Calculations on GaMnTeO$_{6}$ [C2/c] with r²SCAN+U yield a local magnetic moment on Mn of 3.47 μ_B.

With r²SCAN+U, we obtain for CsNa2CeBr6 [R3] a local magnetic moment on Ce of 1.01 μ_B.

With r2SCAN meta-GGA, we obtain for Sn$_{3}$Pt$_{12}$V [P4/mmm] a local magnetic moment on V of 1.47 μ_B.

Calculations on GaFe$_{8}$NbTa$_{2}$ [P3m1] with r2SCAN meta-GGA yield a local magnetic moment on Nb of -0.39 μ_B and a local magnetic moment on Ga of -0.07 μ_B.